C15H12O5 [P-1]; r²SCAN+rVV10 shifted to the HSE06 gap; refractive index at 589 nm nearly normal to the bc plane: 1.54; n at 589 nm along the indicatrix axis 45° from the crystallographic c axis: 2.04; real part of the refractive index at 589 nm with the electric field 41° off the b axis: 2.24
Mn3Fe2W(PO4)6 [P1]; r²SCAN+U shifted to the HSE06 gap; n at 589 nm along the indicatrix axis 39° from the crystallographic c axis: 1.58; RI at 589 nm (vibration direction 38° from a): 1.66; RI (λ = 589 nm, close to the ac-plane normal): 2.00
Co3Sb4O6F6 [R3]; r²SCAN+U shifted to the HSE06 gap; index of refraction at 589 nm for light polarized perpendicular to the c-axis: 1.94; refractive index nc at 589 nm: 1.95
La2Ag2O2SeS [P4mm]; r²SCAN shifted to the HSE06 gap; index of refraction at 589 nm for light polarized perpendicular to the c-axis: 2.71; refractive index nc at 589 nm: 2.70
RbAgYBr6 [C2]; r²SCAN+rVV10 shifted to the HSE06 gap; n (E ∥ b, λ = 589 nm): 1.65; RI at 589 nm (vibration direction 28° from a): 1.73; n at 589 nm along the indicatrix axis 33° from the crystallographic c axis: 2.19
Cs3AcU2Te6 [C2/m]; r²SCAN+rVV10 shifted to the HSE06 gap; a-axis refractive index at 589 nm: 2.21; n (E ∥ b, λ = 589 nm): 2.22; RI (λ = 589 nm, ⊥ ab plane): 2.32
PbCoOsO6 [P312]; r²SCAN+U shifted to the HSE06 gap; index of refraction at 589 nm for light polarized perpendicular to the c-axis: 4.21; refractive index nc at 589 nm: 4.15
Ag2F5 [C2/m]; r²SCAN shifted to the HSE06 gap; RI at 589 nm (vibration direction 24° from a): 2.73; n at 589 nm along the indicatrix axis 60° from the crystallographic c axis: 3.93; n (E ∥ b, λ = 589 nm): 4.69
PdSbO4 [P2/c]; r²SCAN shifted to the HSE06 gap; n at 589 nm along the indicatrix axis 33° from the crystallographic c axis: 3.40; n (E ∥ b, λ = 589 nm): 3.38; RI at 589 nm (vibration direction 29° from a): 4.99
Sr4BiSe2I [P2/m]; r²SCAN+rVV10 shifted to the HSE06 gap; n (E ∥ b, λ = 589 nm): 2.73; RI at 589 nm (vibration direction 44° from a): 2.73; n at 589 nm along the indicatrix axis 25° from the crystallographic c axis: 3.02
C8H10K4O13 [C2]; r²SCAN+rVV10 shifted to the HSE06 gap; RI (λ = 589 nm, ⊥ ab plane): 1.54; a-axis refractive index at 589 nm: 1.57; n (E ∥ b, λ = 589 nm): 1.60
NaTlNiCl6 [P-31c]; r²SCAN+U+rVV10 shifted to the HSE06 gap; index of refraction at 589 nm for light polarized perpendicular to the c-axis: 1.99; refractive index nc at 589 nm: 1.92
Na2ThGeS4 [P2/m]; r²SCAN shifted to the HSE06 gap; RI (λ = 589 nm, ⊥ ab plane): 2.51; n (E ∥ b, λ = 589 nm): 2.84; a-axis refractive index at 589 nm: 2.88
Ca4AcO(BO3)3 [Cm]; r²SCAN shifted to the HSE06 gap; n at 589 nm along the indicatrix axis 14° from the crystallographic c axis: 1.71; n (E ∥ b, λ = 589 nm): 1.73; RI at 589 nm (vibration direction 25° from a): 1.75
Np(IO3)4 [P42/n]; r²SCAN+rVV10 shifted to the HSE06 gap; index of refraction at 589 nm for light polarized perpendicular to the c-axis: 2.02; refractive index nc at 589 nm: 2.11
Cs2CaCrI6 [C2/m]; r²SCAN+U+rVV10 shifted to the HSE06 gap; n at 589 nm along the indicatrix axis 30° from the crystallographic c axis: 1.92; n (E ∥ b, λ = 589 nm): 1.97; RI at 589 nm (vibration direction 26° from a): 2.00
RbTl2HoCl6 [R3]; r²SCAN+rVV10 shifted to the HSE06 gap; index of refraction at 589 nm for light polarized perpendicular to the c-axis: 1.85; refractive index nc at 589 nm: 1.82
SrCa2V2O8 [R-3m]; r²SCAN shifted to the HSE06 gap; index of refraction at 589 nm for light polarized perpendicular to the c-axis: 2.02; refractive index nc at 589 nm: 2.05
RbK2AlSb2 [Ibam]; r²SCAN+rVV10 shifted to the HSE06 gap; a-axis refractive index at 589 nm: 3.31; n (E ∥ b, λ = 589 nm): 3.04; refractive index nc at 589 nm: 3.28
K2PaF7 (potassium heptafluoroprotactinate(V)) [C2/c]; r²SCAN shifted to the HSE06 gap; n at 589 nm along the indicatrix axis 6° from the crystallographic c axis: 1.53; n (E ∥ b, λ = 589 nm): 1.57; refractive index at 589 nm nearly normal to the bc plane: 1.57
HoBiCd2O6 [R3]; r²SCAN shifted to the HSE06 gap; index of refraction at 589 nm for light polarized perpendicular to the c-axis: 2.21; refractive index nc at 589 nm: 2.17
K2Be2Si6O15 [Cmc2_1]; r²SCAN shifted to the HSE06 gap; a-axis refractive index at 589 nm: 1.52; n (E ∥ b, λ = 589 nm): 1.53; refractive index nc at 589 nm: 1.53
C4H4Mo2N2O6 [Pbca]; r²SCAN+rVV10 shifted to the HSE06 gap; a-axis refractive index at 589 nm: 2.30; n (E ∥ b, λ = 589 nm): 2.19; refractive index nc at 589 nm: 2.22
Rb2SrPa2O7 [I4/mmm]; r²SCAN shifted to the HSE06 gap; index of refraction at 589 nm for light polarized perpendicular to the c-axis: 1.85; refractive index nc at 589 nm: 1.91